{"formula": "monoclinic InAsO4", "sg": "P21/c", "xc": "r2SCAN+rVV10", "volume of the unit cell (12 atoms) [Å³]": 128.0}
{"formula": "tetragonal Ba2PbSnO6", "sg": "P4/mmm", "xc": "MACE-MPA-0 (machine-learned potential)", "cell volume V (10 atoms) [Å³]": 155.5, "volume per atom [Å³]": 15.55}